{"formula": "Zr5Sb4", "sg": "P63/mcm", "xc": "r2SCAN+rVV10", "unit cell volume [Å³]": 396.4, "number of formula units Z": 2}